Simulation summary

AuPtW (space group P4/nmm, No. 129) / PBEsol / cell volume V: 95.20 Å³ / number of formula units Z: 2
Ag2PTeSe4 (space group P1, No. 1) / r2SCAN+rVV10 / unit cell volume (Z = 1): 198.6 Å³